DFT-HSE06 run on perovskite SrHfS3 (space group Pnma), Sr on Hf's site (remark: further charges may be stable) finished: (0/-2) transition level above the valence band = 0.99 eV, (0/-2) transition level below the conduction band = 1.33 eV